## VNiC (space group Pma2)
r2SCAN meta-GGA results
formation energy per atom: -0.35 eV per atom

## Ca₄Pu₃ZrN₈ (space group R3̄m)
r2SCAN meta-GGA results
formation energy per atom: -1.53 eV per atom